DFT results

CsCrO2 (I-4); DFT (r2SCAN); cell volume V (Z = 4): 289.8 Å³; volume per atom: 18.11 Å³